[r2SCAN with HSE06 band edges] tantalum oxide nitride (TaON) (space group C2/m), substitutional Co impurity at the Ta site, most favourable growth environment for this defect, position 4i, (x, y, z) = (0.19, 0, 0.8): formation energy in the +2 charge state with the Fermi level at the valence band maximum = 5.00 eV, formation energy in the +1 charge state with the Fermi level at the valence band maximum = 5.21 eV, formation energy in the 0 charge state with the Fermi level at the valence band maximum = 5.96 eV, formation energy in the -1 charge state with the Fermi level at the valence band maximum = 7.09 eV, formation energy in the -2 charge state with the Fermi level at the valence band maximum = 8.62 eV, formation energy in the -3 charge state with the Fermi level at the valence band maximum = 10.65 eV
[r2SCAN with HSE06 band edges] Mg2InSbN4 (space group Pmn21), In on Sb's site, in equilibrium with the phases into which the crystal would decompose: formation energy in the +1 charge state with the Fermi level at the valence band maximum = 2.67 eV, formation energy in the -1 charge state with the Fermi level at the valence band maximum = 4.39 eV, formation energy in the -2 charge state with the Fermi level at the valence band maximum = 6.01 eV
[r2SCAN with HSE06 band edges] copper silver sulfide (AgCuS) (space group Pnma), Cu self-interstitial, Δμ at the growth limit of lowest defect ΔH_f: formation energy in the +1 charge state with the Fermi level at the valence band maximum = 0.18 eV, formation energy in the 0 charge state with the Fermi level at the valence band maximum = 1.31 eV, formation energy in the -1 charge state with the Fermi level at the valence band maximum = 2.75 eV
[r2SCAN with HSE06 band edges] ordered inverse spinel dizinc stannate (space group P4122), substitutional Sb impurity at the Sn site, Δμ at the growth limit of lowest defect ΔH_f (remark: further charges may be stable): formation energy in the +1 charge state with the Fermi level at the valence band maximum = -2.91 eV
[r2SCAN with HSE06 band edges] dicalcium stannate (Ca2SnO4) (space group Imma), O vacancy, Wyck. 8h, x/a = 0, y/b = 0.04, z/c = 0.25, allowed chemical potentials that minimize the defect's E_f (remark: further charges may be stable): formation energy in the +2 charge state with the Fermi level at the valence band maximum = -2.90 eV, formation energy in the +1 charge state with the Fermi level at the valence band maximum = -0.61 eV, formation energy in the 0 charge state with the Fermi level at the valence band maximum = 1.96 eV
[r2SCAN with HSE06 band edges] CdSe4Zn3 (space group P-43m), Cd vacancy, Δμ at the growth limit of lowest defect ΔH_f (remark: further charges may be stable): formation energy in the +2 charge state with the Fermi level at the valence band maximum = 1.53 eV, formation energy in the 0 charge state with the Fermi level at the valence band maximum = 2.09 eV, formation energy in the -1 charge state with the Fermi level at the valence band maximum = 2.40 eV, formation energy in the -2 charge state with the Fermi level at the valence band maximum = 3.41 eV
[r2SCAN with HSE06 band edges] O9Ta3Y (space group P21/m), O vacancy, Wyck. 2e, frac. coords 0.1 0.25 0.98, defect's lowest-energy growth limit (remark: further charges may be stable; By its imaginary polar vibration the perfect crystal would distort at 0 K, and these numbers are for the undistorted form): formation energy in the +2 charge state with the Fermi level at the valence band maximum = -7.15 eV, formation energy in the +1 charge state with the Fermi level at the valence band maximum = -2.41 eV
[r2SCAN with HSE06 band edges] marcasite iron ditelluride (space group Pnnm), H interstitial defect, Δμ at the growth limit of lowest defect ΔH_f: formation energy in the +1 charge state with the Fermi level at the valence band maximum = 1.25 eV, formation energy in the -1 charge state with the Fermi level at the valence band maximum = 2.88 eV
[r2SCAN with HSE06 band edges] wurtzite aluminium nitride (space group P63mc), substitutional Mo impurity at the Al site, Δμ at the growth limit of lowest defect ΔH_f: formation energy in the -3 charge state with the Fermi level at the valence band maximum = 19.84 eV
[r2SCAN with HSE06 band edges] silver tetrathioarsenate (Ag3AsS4) (space group Pmn21), Ag vacancy, Wyckoff site 4b, x = 0.23, y = 0.31, z = 0.46, growth conditions minimizing the defect formation energy: formation energy in the 0 charge state with the Fermi level at the valence band maximum = 1.08 eV, formation energy in the -1 charge state with the Fermi level at the valence band maximum = 1.21 eV
[r2SCAN with HSE06 band edges] Cu2HfSe3 (space group C2/m), Hf antisite on the Cu site, most favourable growth environment for this defect, position 4i, (x, y, z) = (0.04, 0, 0.16) (remark: further charges may be stable): formation energy in the +3 charge state with the Fermi level at the valence band maximum = 1.48 eV, formation energy in the +2 charge state with the Fermi level at the valence band maximum = 1.99 eV, formation energy in the +1 charge state with the Fermi level at the valence band maximum = 2.80 eV
[r2SCAN with HSE06 band edges] trigonal potassium germanium fluoride, substitutional S impurity at the F site, Δμ at the growth limit of lowest defect ΔH_f (remark: further charges may be stable): formation energy in the +3 charge state with the Fermi level at the valence band maximum = -5.75 eV, formation energy in the +2 charge state with the Fermi level at the valence band maximum = -3.38 eV, formation energy in the 0 charge state with the Fermi level at the valence band maximum = 2.47 eV, formation energy in the -1 charge state with the Fermi level at the valence band maximum = 7.99 eV
[r2SCAN with HSE06 band edges] CdHg2S4Zn (space group I-42m), Hg vacancy, Δμ at the growth limit of lowest defect ΔH_f: formation energy in the +4 charge state with the Fermi level at the valence band maximum = 0.91 eV, formation energy in the +2 charge state with the Fermi level at the valence band maximum = 0.97 eV, formation energy in the 0 charge state with the Fermi level at the valence band maximum = 1.91 eV, formation energy in the -2 charge state with the Fermi level at the valence band maximum = 3.27 eV
[r2SCAN with HSE06 band edges] ZnGeAsP (space group Cc), C on As's site, in the growth that favours it most: formation energy in the 0 charge state with the Fermi level at the valence band maximum = 2.69 eV, formation energy in the -1 charge state with the Fermi level at the valence band maximum = 2.72 eV
[r2SCAN+rVV10 with HSE06 band edges] wurtzite zinc telluride (space group P63mc), substitutional Sb impurity at the Te site, Δμ at the growth limit of lowest defect ΔH_f: formation energy in the 0 charge state with the Fermi level at the valence band maximum = 1.08 eV, formation energy in the -1 charge state with the Fermi level at the valence band maximum = 1.23 eV
[r2SCAN+rVV10 with HSE06 band edges] silver indium ditelluride (AgInTe2) (space group I-42d), In vacancy, Δμ at the growth limit of lowest defect ΔH_f (remark: further charges may be stable): formation energy in the +1 charge state with the Fermi level at the valence band maximum = 2.23 eV, formation energy in the 0 charge state with the Fermi level at the valence band maximum = 2.10 eV, formation energy in the -1 charge state with the Fermi level at the valence band maximum = 2.13 eV, formation energy in the -2 charge state with the Fermi level at the valence band maximum = 2.81 eV, formation energy in the -3 charge state with the Fermi level at the valence band maximum = 3.43 eV
[r2SCAN+rVV10 with HSE06 band edges] cubic cadmium(II) telluride, substitutional Ru impurity at the Cd site, Δμ at the growth limit of lowest defect ΔH_f: formation energy in the +2 charge state with the Fermi level at the valence band maximum = 1.69 eV, formation energy in the +1 charge state with the Fermi level at the valence band maximum = 1.94 eV, formation energy in the 0 charge state with the Fermi level at the valence band maximum = 2.64 eV, formation energy in the -1 charge state with the Fermi level at the valence band maximum = 3.74 eV, formation energy in the -2 charge state with the Fermi level at the valence band maximum = 6.11 eV
[r2SCAN with HSE06 band edges] tetragonal strontium tin oxide, substitutional Cl impurity at the O site, 4a position (0, 0, 0.25), optimal growth conditions for forming this defect: formation energy in the +1 charge state with the Fermi level at the valence band maximum = -0.23 eV, formation energy in the 0 charge state with the Fermi level at the valence band maximum = 3.23 eV
[r2SCAN with HSE06 band edges] Ba3(BO3)P (space group P63/mmc), Si on B's site, in the growth that favours it most: formation energy in the +1 charge state with the Fermi level at the valence band maximum = 1.21 eV, formation energy in the 0 charge state with the Fermi level at the valence band maximum = 1.73 eV, formation energy in the -1 charge state with the Fermi level at the valence band maximum = 2.83 eV
[r2SCAN with HSE06 band edges] Sc2W3O12 (space group Pbcn), Nd on Sc's site, in the growth that favours it most: formation energy in the 0 charge state with the Fermi level at the valence band maximum = 0.74 eV
[r2SCAN with HSE06 band edges] GeLiSe2 (space group P-1), substitutional N impurity at the Se site, most favourable growth environment for this defect, position 2i, (x, y, z) = (0.29, 0.78, 0.4) (remark: further charges may be stable): formation energy in the 0 charge state with the Fermi level at the valence band maximum = 2.66 eV, formation energy in the -1 charge state with the Fermi level at the valence band maximum = 3.47 eV
[r2SCAN with HSE06 band edges] S4SeZn5 (space group I-4m2), S self-interstitial, Δμ at the growth limit of lowest defect ΔH_f: formation energy in the +1 charge state with the Fermi level at the valence band maximum = 1.96 eV, formation energy in the 0 charge state with the Fermi level at the valence band maximum = 2.49 eV, formation energy in the -2 charge state with the Fermi level at the valence band maximum = 8.36 eV
[r2SCAN+rVV10 with HSE06 band edges] CdInPS (space group R3m), Cd antisite on the In site, Δμ at the growth limit of lowest defect ΔH_f: formation energy in the 0 charge state with the Fermi level at the valence band maximum = 1.36 eV, formation energy in the -1 charge state with the Fermi level at the valence band maximum = 1.42 eV
[r2SCAN with HSE06 band edges] Bi3O6Sc (space group R-3), substitutional Cl impurity at the O site, 18f site at (0.05, 0.2, 0.39), most favorable growth conditions for the defect: formation energy in the +1 charge state with the Fermi level at the valence band maximum = -0.04 eV, formation energy in the -1 charge state with the Fermi level at the valence band maximum = 5.09 eV
[r2SCAN with HSE06 band edges] sillenite-type Bi12GeO20, substitutional Pb impurity at the Bi site, Δμ at the growth limit of lowest defect ΔH_f (remark: further charges may be stable): formation energy in the 0 charge state with the Fermi level at the valence band maximum = 1.18 eV, formation energy in the -1 charge state with the Fermi level at the valence band maximum = 2.07 eV
[r2SCAN with HSE06 band edges] BaCuFSe (space group P4/nmm), Se antisite on the F site, Δμ at the growth limit of lowest defect ΔH_f: formation energy in the 0 charge state with the Fermi level at the valence band maximum = 3.49 eV, formation energy in the -1 charge state with the Fermi level at the valence band maximum = 3.59 eV
[r2SCAN with HSE06 band edges] RhSnS (space group P21/c), Sn vacancy, in the growth that favours it most: formation energy in the +2 charge state with the Fermi level at the valence band maximum = 2.96 eV, formation energy in the +1 charge state with the Fermi level at the valence band maximum = 2.81 eV, formation energy in the 0 charge state with the Fermi level at the valence band maximum = 2.57 eV, formation energy in the -1 charge state with the Fermi level at the valence band maximum = 2.79 eV, formation energy in the -2 charge state with the Fermi level at the valence band maximum = 3.36 eV, formation energy in the -3 charge state with the Fermi level at the valence band maximum = 4.04 eV
[r2SCAN with HSE06 band edges] copper cadmium tin sulphide (Cu2CdSnS4) (space group Pmn21), substitutional Al impurity at the Sn site, Δμ at the growth limit of lowest defect ΔH_f: formation energy in the 0 charge state with the Fermi level at the valence band maximum = 0.87 eV, formation energy in the -1 charge state with the Fermi level at the valence band maximum = 0.95 eV
[r2SCAN with HSE06 band edges] Mg8B5N10I (space group Imma), N on B's site, site 8h at 0 0.04 0.65, in the growth that favours it most (remark: further charges may be stable): formation energy in the +2 charge state with the Fermi level at the valence band maximum = 0.26 eV, formation energy in the +1 charge state with the Fermi level at the valence band maximum = 1.96 eV, formation energy in the 0 charge state with the Fermi level at the valence band maximum = 3.97 eV
[r2SCAN with HSE06 band edges] Ba3SrSb2O9 (space group P-1), La on Sr's site, site 1b at 0 0 0.5, in the growth that favours it most (remark: further charges may be stable): formation energy in the +1 charge state with the Fermi level at the valence band maximum = -3.03 eV
[r2SCAN with HSE06 band edges] anosovite-type tritantalum pentanitride, substitutional Si impurity at the Ta site, 8f site at (0, 0.13, 0.56), in equilibrium with the host's decomposition products (remark: further charges may be stable): formation energy in the +1 charge state with the Fermi level at the valence band maximum = 2.39 eV, formation energy in the -1 charge state with the Fermi level at the valence band maximum = 3.94 eV
[r2SCAN with HSE06 band edges] AlBCu2Se4 (space group I-4), B antisite on the Al site, Δμ at the growth limit of lowest defect ΔH_f: formation energy in the 0 charge state with the Fermi level at the valence band maximum = 0.46 eV, formation energy in the -1 charge state with the Fermi level at the valence band maximum = 3.10 eV, formation energy in the -2 charge state with the Fermi level at the valence band maximum = 5.22 eV